Simulation summary

SbSiTe3 (space group P-31c) by HSE06+D3 => magnetic moment 0.00 μB/formula unit
CsCl-type HfRh by optB86b-vdW => magnetic moment 0.00 μB/formula unit
intermetallic Rh3Co2Ni (space group R32) by LDA (VWN) (remark: another spin order may be lower) => magnetic moment 5.71 μB/formula unit
intermetallic BaCaBi2 (space group P21/m) by r2SCAN+rVV10 => magnetic moment 0.00 μB/formula unit
BaCr2O4 (barium chromium oxide) (space group Pmmn) by r2SCAN => magnetic moment 0.00 μB/formula unit
Lu4(CN2)3Cl6 (space group C2) by PBE => magnetic moment 0.00 μB/formula unit
Li8FeCo7Ge8 (lithium iron cobalt germanide) (space group P-4m2) by r2SCAN (remark: the magnetic order is undecided) => magnetic moment 2.35 μB/formula unit
SrLaFeO4 (strontium lanthanum iron oxide) (space group Cmcm) by r2SCAN => magnetic moment 0.00 μB/formula unit
Tl2Pt(CN)4 (space group P-1) by r2SCAN => magnetic moment 0.00 μB/formula unit
ThB4O8 (space group C2/m) by HSE06 => magnetic moment 0.00 μB/formula unit
Li4MnO4F (space group I-4) by HSE06 => magnetic moment 2.0 μB/formula unit
intermetallic FeGa2Al6 (space group P-62m) by r2SCAN => magnetic moment 0.00 μB/formula unit
Hg8ZrTi7O24 (space group R3) by r2SCANh => magnetic moment 0.00 μB/formula unit
SbMnO3 (space group P63/mmc) by PBEsol (remark: another spin order may be lower) => magnetic moment 3.98 μB/formula unit
intermetallic MoRhPt4 (space group C2/m) by r2SCAN => magnetic moment 0.00 μB/formula unit
intermetallic Fe7Co (space group P2/m) by PBE => magnetic moment 18.37 μB/formula unit